DFT results

* Mn2CoAl [F-43m]: DFT (PBEsol) (remark: doubtful) reflectance at 589 nm 68.37 %, refractive index at 193 nm 1.681, extinction coefficient at 193 nm 1.718